Simulation summary

LaTlSe2 in P6_3/mmc; r2SCAN meta-GGA; unit-cell volume (Z = 2): 259.3 Å³
BiAlO3 in Imma; DFT (PBEsol); unit-cell volume: 214.9 Å³; number of formula units Z: 4
Ta2Os in P-3m1; DFT (PBEsol); unit-cell volume (Z = 2): 97.10 Å³; volume per atom: 16.18 Å³
InAlPAs in Pmm2; DFT (PBE); unit-cell volume: 99.33 Å³; number of atoms in the cell: 4; volume per atom: 24.83 Å³
CuSi2 in Fm-3m; DFT (PBEsol); unit-cell volume: 175.9 Å³; number of formula units Z: 4
Sn4As3P in Pm-3m; DFT (PBEsol); unit-cell volume: 182.0 Å³; number of formula units Z: 1; volume per atom: 22.75 Å³
Ag4Al3 in R3; PET-MAD-S 1.6 (machine-learned potential); unit-cell volume (hexagonal axes): 346.3 Å³; number of formula units Z: 3
AgAuCu2In8 in I4/mmm; r2SCAN meta-GGA; unit-cell volume: 534.6 Å³; number of atoms in the cell: 24; volume per atom: 22.28 Å³
RbYO2 in I-42d; r2SCAN meta-GGA; unit-cell volume: 349.4 Å³; number of formula units Z: 4; volume per atom: 21.84 Å³
NaSr2Co8Al8 in P4/mmm; r2SCAN meta-GGA; unit-cell volume: 315.4 Å³; number of formula units Z: 1
CdSnCl6 in R-3; TM; unit-cell volume (hexagonal axes): 581.2 Å³; number of formula units Z: 3; volume per atom: 24.22 Å³
SrPdFeAl5 in Imm2; r2SCAN meta-GGA; unit-cell volume: 297.9 Å³; number of atoms in the cell: 16; volume per atom: 18.62 Å³
Pd2Zn3 in R-3m; MS-B86bl; unit-cell volume (hexagonal axes, Z = 3): 211.6 Å³
Ta2Nb2V7Ge in P-3m1; r2SCAN meta-GGA; unit-cell volume: 180.0 Å³; number of formula units Z: 1; volume per atom: 15.00 Å³
Hf3Al2B4 in R32; DFT-LDA; unit-cell volume (hexagonal axes): 323.0 Å³; number of formula units Z: 3
SrZrO3 in P4/mbm; rigid-ion Morse (force field); unit-cell volume: 141.2 Å³; number of atoms in the cell: 10